First-principles data

| Crystal | Space group | System | Theory | Remark | Result |
|---|---|---|---|---|---|
| Ag2SnTeSe2 | Cmc21 | (100) surface, ending in AgSe over SnTe, from the bulk band edges | r2SCAN+rVV10 | - | surface electron affinity 4.99 eV |
| Sc2Ir5Ge | Pbam | - | r²SCAN | - | volume 15.0 Å³ per atom |
| tetragonal BaSrMgTeO₆ | P4/nmm | - | HSE | - | calculated band gap 4.35 eV |
| Sn(100)/C-terminated WC(0001) interface | - | - | r2SCAN+rVV10 | - | work of separation 2.98 J/m²; work of adhesion (at most twice the metal's surface energy) 1.19 J/m²; contact angle 0 degrees; spacing 1.81 Å |
| tetragonal Al₂GeTe | I-42d | - | derived from AMSET without the carriers' screening of phonons (r2SCAN's bands fitted to HSE06's, with spin-orbit coupling), and from the phonons' Boltzmann equation (r2SCAN+rVV10) | - | peak figure of merit with holes at 600 K for the lattice scaled from 300 K 0.138 |
| PrCrTeO6 | P-31c | - | r2SCAN+U | - | Curie Weiss temperature without 4f moments -27 K |
| Fm-3m LaH2(110) on P4/nmm Bi2OS2(001) | - | - | r2SCAN+rVV10 | this method failed a lab check: work of separation | work of separation 1.85 J/m² |
| hexagonal Zr₃NiRh₂Ga₃ | P-62m | - | r²SCAN | - | electrons per atom (filled shells, Ga 4s) 1.2; band centre from the Fermi level (filled shells, Ga 4s) -6.82 eV; electrons per atom (filled shells, Ga 4p) 2.4; band centre from the Fermi level (filled shells, Ga 4p) -2.89 eV |